Computed values

r2SCAN+rVV10 gives rhombohedral Ag3VSeS3 [R3m] a compression modulus of 26 GPa. r2SCAN+rVV10 gives InSe3 [P1] a C44 of 17.3 GPa, a C55 of 12.2 GPa, a C66 of 10.6 GPa, a C14 of 4.5 GPa, a C15 of 3.0 GPa and a C16 of -0.6 GPa.